Simulation summary

With r2SCAN+rVV10, we obtain for Cs2TeI6 (space group Fm-3m) a vibrational entropy at 50 K of 158.4 J/(mol K), a vibrational entropy at 100 K of 288.9 J/(mol K), a vibrational entropy at 200 K of 436.5 J/(mol K), a vibrational entropy at 298 K of 524.7 J/(mol K), a vibrational entropy at 600 K of 680.4 J/(mol K) and a vibrational entropy at 1000 K of 794.7 J/(mol K). Calculations on MgVO₃ (space group Pnma, No. 62) with r2SCAN+U yield a vibrational entropy at 50 K of 2.5 J/(mol K), a vibrational entropy at 100 K of 14.5 J/(mol K), a vibrational entropy at 200 K of 49.0 J/(mol K), a vibrational entropy at 298 K of 82.0 J/(mol K), a vibrational entropy at 600 K of 156.0 J/(mol K) and a vibrational entropy at 1000 K of 217.0 J/(mol K). With r2SCAN+U, we obtain for orthorhombic ErCrO₃ a vibrational entropy at 50 K of 5.5 J/(mol K), a vibrational entropy at 100 K of 21.0 J/(mol K), a vibrational entropy at 200 K of 57.5 J/(mol K), a vibrational entropy at 298 K of 91.0 J/(mol K), a vibrational entropy at 600 K of 165.5 J/(mol K) and a vibrational entropy at 1000 K of 226.0 J/(mol K). With r²SCAN, we obtain for La3Re2O10 (space group C2/m) a vibrational entropy at 50 K of 30 J/(mol K), a vibrational entropy at 100 K of 94 J/(mol K), a vibrational entropy at 200 K of 220 J/(mol K), a vibrational entropy at 298 K of 327 J/(mol K), a vibrational entropy at 600 K of 554 J/(mol K) and a vibrational entropy at 1000 K of 736 J/(mol K). With r2SCAN+rVV10, we obtain for Ba₂ZnSnS₅ (space group Cmc2₁, No. 36) a vibrational entropy at 50 K of 39.6 J/(mol K), a vibrational entropy at 100 K of 110.7 J/(mol K), a vibrational entropy at 200 K of 226.8 J/(mol K), a vibrational entropy at 298 K of 307.8 J/(mol K), a vibrational entropy at 600 K of 459.0 J/(mol K) and a vibrational entropy at 1000 K of 572.4 J/(mol K). Calculations on Ba₂(NO₃)(OH)₃ (space group P6̄2m, No. 189) with r²SCAN yield a vibrational entropy at 50 K of 41 J/(mol K), a vibrational entropy at 100 K of 103 J/(mol K), a vibrational entropy at 200 K of 204 J/(mol K), a vibrational entropy at 298 K of 278 J/(mol K), a vibrational entropy at 600 K of 437 J/(mol K) and a vibrational entropy at 1000 K of 568 J/(mol K). With r²SCAN, we obtain for Ti2GeSi (space group P21/m) a vibrational entropy at 50 K of 3.6 J/(mol K), a vibrational entropy at 100 K of 20.4 J/(mol K), a vibrational entropy at 200 K of 61.2 J/(mol K), a vibrational entropy at 298 K of 94.0 J/(mol K), a vibrational entropy at 600 K of 158.8 J/(mol K) and a vibrational entropy at 1000 K of 208.8 J/(mol K). With r²SCAN, we obtain for Cu3Au-type Pt₃In a vibrational entropy at 50 K of 25.2 J/(mol K), a vibrational entropy at 100 K of 69.6 J/(mol K), a vibrational entropy at 200 K of 130.4 J/(mol K), a vibrational entropy at 298 K of 168.8 J/(mol K), a vibrational entropy at 600 K of 237.2 J/(mol K) and a vibrational entropy at 1000 K of 288.0 J/(mol K).